First-principles data

1. Co2Pd3Ni2 (space group R3m), (11-20) surface, 3.9 Å film: DFT-PBEsol theoretical Eg 0.00 eV
2. Sc3RhGaAl2SnGe (space group Imm2): DFT-HSE06 theoretical Eg 0.00 eV
3. Ta (space group Pm-3n): DFT-HSE06 theoretical Eg 0.00 eV [experimental value: Ta (phase not stated): band gap 0 eV (a metal, no gap)]
4. AgCuPO₄ (space group No. 14): DFT-HSE06 theoretical Eg 3.00 eV
5. SrCP₂ (space group No. 166): DFT-r2SCAN theoretical Eg 1.17 eV
6. Ag₃In(AsO₄)₂ (space group No. 12): DFT-HSE06 theoretical Eg 2.03 eV
7. Cs2UCd2As4 (space group C2/m): r2SCAN+rVV10 theoretical Eg 0.25 eV
8. Hf5Zn (space group P-62m): DFT-PBEsol theoretical Eg 0.00 eV
9. Ba₂SrCaTa₂O₉ (space group No. 164): DFT-HSE06 theoretical Eg 4.79 eV
10. FrTl5Cl6 (space group C2/m): DFT-HSE06 theoretical Eg 3.68 eV
11. Sr₃Cr₂MoO₉ (space group No. 164): DFT-HSE06 theoretical Eg 2.40 eV
12. In₄NP₂As (space group No. 6), -3% (100) biaxial strain: SG4 theoretical Eg 0.00 eV
13. BaPbO₂ (space group No. 14): DFT-HSE06 theoretical Eg 3.40 eV
14. MgPd6Cu (space group P4/mmm): DFT-r2SCAN theoretical Eg 0.00 eV
15. Cu₈SF₆ (space group No. 148): LDA+U theoretical Eg 0.25 eV
16. PbCeAuTe₃ (space group No. 11): r2SCAN+rVV10 theoretical Eg 0.31 eV